We ran r2SCAN meta-GGA on WV2 (space group P-3m1, No. 164) and found that its conventional cell volume is 42.40 Å³, its number of formula units Z is 1 and its volume per atom is 14.13 Å³.
We ran PET-MAD-S 1.6 (machine-learned potential) on CdSiN2 (space group R3m) and found that its unit cell volume (hexagonal axes, 12 atoms) is 145.5 Å³.
We ran r2SCAN meta-GGA on Ga3Pt2Y (space group P6/mmm, No. 191) and found that its conventional cell volume is 104.6 Å³, its number of formula units Z is 1 and its volume per atom is 17.43 Å³.
We ran DFT-LDA on Sn7Ge6PbSi2 (space group Pm) and found that its cell volume V is 432.2 Å³, its number of atoms in the cell is 16 and its volume per atom is 27.01 Å³.
When NbSi2C3 (space group P63mc, No. 186) is calculated with r2SCAN+SOC, the volume of the unit cell (12 atoms) is 139.6 Å³ and the volume per atom is 11.63 Å³.
We ran HSE06 hybrid DFT on BiTaO4 (space group I41/a) and found that its conventional cell volume (24 atoms) is 320.6 Å³ and its volume per atom is 13.36 Å³.
We ran HSE06+D3 on SrZrO3 (space group Pnma) and found that its cell volume V is 269.0 Å³ and its number of atoms in the cell is 20.
When Be2Cs2Br3Cl3 (space group P1, No. 1) is calculated with optPBE-vdW, the conventional cell volume (10 atoms) is 314.9 Å³.
When PrAgZnAs2 (space group P3m1) is calculated with r2SCAN meta-GGA, the cell volume (5 atoms) is 112.0 Å³ and the volume per atom is 22.41 Å³.
We ran GFN1-xTB (tight binding) on WTiS4 (space group Cm, No. 8) (remark: doubtful: it relaxed to a cell whose proportions differ from the given one's by over 8%) and found that its cell volume V is 200.5 Å³ and its number of formula units Z is 2.
When Cs3PmTm2Te6 (space group C2/m) is calculated with r2SCAN+rVV10, the cell volume is 929.3 Å³ and the number of formula units Z is 2.
When Cu2AuI3 (space group P3m1, No. 156) is calculated with DFT-LDA, the cell volume V is 325.7 Å³, the number of atoms in the cell is 12 and the volume per atom is 27.14 Å³.